| compound | space group | method | result |
|---|---|---|---|
| rhombohedral lutetium telluride (Lu2Te3) | R-3 | r2SCAN+rVV10 | volume of the unit cell (hexagonal axes) 994.8 Å³; number of atoms in the cell 30 |
| monoclinic intermetallic Sr2AgIn6 | C2/m | r2SCAN | volume of the unit cell (18 atoms) 494.5 Å³ |
| triclinic scandium tungsten nitride (ScW2N5) | P-1 | r2SCAN | volume of the unit cell 638.9 Å³; number of atoms in the cell 48 |
| rhombohedral CdTlAs3O6 | R3 | SevenNet-0 (machine-learned potential) | volume of the unit cell (hexagonal axes) 716.2 Å³; number of atoms in the cell 33 |